{"formula": "Mn₂O₄Ti", "sg": "P4₃22, no. 95", "case": "temperature: 300, mass of: Ti, mass: 200.0", "xc": "Boltzmann equation in r2SCAN+U, with Ti's mass set to 200", "average frequency-normalised phonon broadening at 300 K from Boltzmann transport in r2SCAN+U with a modified mass for one element [%]": 2.97, "fraction of κ_L due to wave-like tunneling at 300 K from the r2SCAN+U Boltzmann transport equation with one element's atomic mass altered [%]": 9.02, "τ_4ph⁻¹/τ_tot⁻¹ of heat-carrying modes (300 K, BTE, r²SCAN+U, modified mass for one element) [%]": 7.3, "phonon mean free path at 50% cumulative lattice thermal conductivity at 300 K (BTE, r2SCAN+U, one element's mass changed) [nm]": 111.5}